Simulation summary

Q: What does HSE06 give for C<sub>16</sub>H<sub>16</sub>O<sub>14</sub>U [P-1, no. 2]?
A: The calculated band gap is 2.90 eV.

Q: What does r2SCAN+rVV10 give for Fm-3m Pt(111) on I4/mmm Sr4P2O(101)?
A: The shortest interatomic distance across the interface is 2.29 angstrom and the interface dipole Δ is 4.59 eV.

Task: estimate the r2SCAN + SOC result for Cu<sub>2</sub>Ba<sub>2</sub>F<sub>7</sub> [P-1, no. 2].
Answer: spin magnetization 0.06 T

Task: estimate the r2SCAN+rVV10 result for La8As3P3N [R-3m].
Answer: number of electrons outside the atoms per formula unit 0.19